According to SevenNet-l3i5 (machine-learned potential), tetragonal calcium copper sulfide CaCuS2 [P4/mmm] has a lowest ω_opt(Γ) (< 0 if imaginary) of 36.88 1/cm.
At the r2SCAN meta-GGA level, tetragonal HfZrIr intermetallic [I4mm] shows a calculated density of 13.48 g/cm³, an energy above the lowest-energy combination of other phases of 126 meV per atom, an energy of cohesion of 7.08 eV/atom and a DOS(EF) of 0.63 per eV per atom.
At the r2SCAN meta-GGA level, RbKCu2H4 [C2] shows a calculated density of 3.19 g/cm³, an energy above the lowest-energy combination of other phases of 3 meV per atom and an energy of cohesion of 2.54 eV/atom.
According to DFT (PBE), Mg3NF3 [Pm-3m] (+2.4% biaxial strain in the (111) plane) has a strain energy of 9.391 meV per atom and a direction-averaged in-plane stress σip (positive for tension) of 5.366 GPa.
According to HSE06 hybrid DFT, BiXeBr3 [Cmc21] has a calculated electronic band gap of 2.50 eV.
According to r2SCAN meta-GGA, Fe3Co [P4/mmm] has a calculated density of 8.21 g/cm³, an energy above the lowest-energy combination of other phases of 5 meV per atom, an energy of cohesion of 4.81 eV/atom and a DOS(EF) of 0.31 per eV per atom.
According to r2SCAN meta-GGA, CsBF4 [P4/n] has an energy above the lowest-energy combination of other phases of 8 meV per atom.
According to PET-OMAD-S (machine-learned potential), cubic potassium silver bromide K3AgBr4 [Pm-3m] has a compression modulus of 17 GPa.
At the HSE06+D3 level, triclinic Mg(ClO4)2·2H2O [P-1] shows a calculated electronic band gap of 7.93 eV.
At the r2SCAN meta-GGA level, orthorhombic Ag2SiTe3 [Imm2] shows a net spin moment of 0.00 μB/atom.
At the DFT (PBE) level, hexagonal hafnium tantalum niobium nitride HfTaNb2N4 [P-6m2] shows a volume per atom of 11.1 Å³ per atom.
According to rev-vdW-DF2, tetragonal mercury aluminum telluride HgAl2Te4 [I-42m] has a ΔHf of -0.35 eV/atom.
According to r2SCAN+U, tetragonal BaCr(CO3)2 [I4/m] has a calculated density of 3.56 g/cm³ and an energy above the lowest-energy combination of other phases of 128 meV per atom.
In the lab, MgTi2O5 (Cmcm) shows a Young's modulus of 250 GPa (298 K). According to r2SCAN meta-GGA, karrooite (MgTi2O5) has a modulus of rigidity (G) of 79 GPa and a Young's modulus of 207 GPa.
At the PBE+D3(BJ) level, a sheet of TiSSe [P3m1] (3 layers) shows a cleavage energy Ecl of 0.56 J/m^2.
At the r2SCAN meta-GGA level, monoclinic Na3H(OH)2 [C2] shows a high-frequency relative permittivity of 2.43, a frequency of the lowest Γ-point optical mode of 123 1/cm, an ω_max(Γ) with LO–TO splitting of 3686 1/cm and a mean infrared-active phonon frequency of 213 1/cm.